Simulation summary

With DFT (LDA), we obtain for a sheet of BiSbS3 (P21/m) (3 layers) a surface electron affinity (EA) of 5.51 eV.